Calculated properties

Formula, System, Method, Remark, Result
melt-quenched amorphous ZrO (atomic ratio Zr:O = 33.3:66.7), tin on the zirconium site, HSE, this method failed its lab check; a learned potential made the glass; the carrier often lies away from the defect, "σ[ε(+1/0)] over sites, level referenced to the VBM 0.17 eV"
amorphous TiO2, interstitial Cl, HSE, this method failed its lab check; a learned potential made the glass, "σ[ε(+1/0)] over sites, level referenced to the VBM 0.32 eV; σ[ε(0/-1)] over sites, level referenced to the VBM 0.39 eV; σ[ε(+1/-1)] over sites, level referenced to the VBM 0.33 eV"
amorphous SiO2, Ni on Si's site, HSE, this method failed its lab check; a learned potential made the glass; HSE06 spreads holes too much in silica, "σ[ε(0/-1)] over sites, level referenced to the VBM 0.13 eV; σ[ε(-1/-2)] over sites, level referenced to the VBM 0.08 eV"
amorphous InGaZnO4, Zn vacancy, HSE, this method failed its lab check; a learned potential made the glass, "σ[ε(0/-1)] over sites, level referenced to the VBM 0.27 eV; σ[ε(-1/-2)] over sites, level referenced to the VBM 0.23 eV; σ[ε(0/-2)] over sites, level referenced to the VBM 0.21 eV"
melt-quenched amorphous LaSiO (atomic ratio La:Si:O = 18.2:18.2:63.6), gadolinium on the lanthanum site, HSE, this method failed its lab check; a learned potential made the glass, "σ[ε(+1/0)] over sites, level referenced to the VBM 0.35 eV"
melt-quenched amorphous LaAlO (atomic ratio La:Al:O = 20:20:60), arsenic on the aluminum site, HSE, this method failed its lab check; a learned potential made the glass, "σ[ε(+2/+1)] over sites, level referenced to the VBM 0.27 eV; σ[ε(+1/0)] over sites, level referenced to the VBM 0.24 eV; σ[ε(0/-1)] over sites, level referenced to the VBM 0.18 eV; σ[ε(+2/0)] over sites, level referenced to the VBM 0.24 eV"